Simulation summary

## antifluorite Mg2Ge (space group No. 225)
DFT-r2SCAN results
unit-cell volume: 256.6 Å³
number of formula units Z: 4

## FeAlPb (space group I4mm)
DFT-PBEsol results
remark: doubtful: two programs disagree under PBEsol
unit-cell volume: 103.7 Å³
number of atoms in the cell: 6

## CrB-type YGe
DFT-PBE results
unit-cell volume: 182.9 Å³
number of atoms in the cell: 8

## MgZnCl4 (space group P2/m)
PBE+D3(BJ) results
unit-cell volume: 129.4 Å³
number of atoms in the cell: 6

## LaCoGa5 (space group No. 123)
DFT-PBEsol results
unit-cell volume: 126.7 Å³
number of formula units Z: 1

## K2TlRh3F12 (space group No. 166)
DFT-r2SCAN results
unit-cell volume (hexagonal axes, 54 atoms): 860.2 Å³

## V6CrIr (space group No. 139)
DFT-r2SCAN results
unit-cell volume: 208.6 Å³
number of atoms in the cell: 16

## NaFeCr2O8 (space group No. 12)
r²SCAN+U results
unit-cell volume: 320.9 Å³
number of formula units Z: 2

## MgMoO4 (space group C2/c)
rVV10 results
unit-cell volume: 289.7 Å³
number of formula units Z: 4

## Ga6AlAsSb6 (space group Imm2)
HISS results
unit-cell volume (Z = 2): 769.3 Å³

## Ba3Si2Te6 (space group No. 167)
DFT-HSE06 results
unit-cell volume (hexagonal axes, 66 atoms): 2602 Å³
volume per atom: 39.43 Å³

## WMoGeSi3 (space group Amm2)
DFT-PBEsol results
unit-cell volume (12 atoms): 165.0 Å³